DFT results

## Mn₅B₆ (#65), without spin polarization
r2SCAN+rVV10 results
remark: doubtful: it includes the strain energy of another functional's geometry
total energy relative to the ferromagnetically initialized calculation: 532.7 meV per Mn atom